Simulation summary

Within r²SCAN+rVV10, monoclinic Ti2TeSe3 (space group Pm) is found to have an average QTAIM atomic volume of Ti of 9.9 Å^3, an average QTAIM atomic volume of Te of 34.0 Å^3 and an average QTAIM atomic volume of Se of 29.2 Å^3.
orthorhombic FrKTe (space group Pnma) was studied in r²SCAN+rVV10, where its average QTAIM atomic volume of Fr equals 48.7 Å^3, its average QTAIM atomic volume of K equals 23.8 Å^3 and its average QTAIM atomic volume of Te equals 64.6 Å^3.